Simulation summary

With DFT-LDA, we obtain for MgYCu2 (P4/mmm) a cell volume of 67.98 Å³ and a number of formula units Z of 1.
Calculations on EuRu4Sb12 (Im-3) with LAK yield a cell volume of 859.9 Å³ and a number of atoms in the cell of 34.
With r²SCAN, we obtain for Sc3Ni8Pt (R3m) a cell volume (hexagonal axes, Z = 3) of 468.4 Å³ and a volume per atom of 13.01 Å³.
With DFT-LDA, we obtain for PtMnSe4 (C2/m, No. 12) a cell volume (12 atoms) of 225.6 Å³.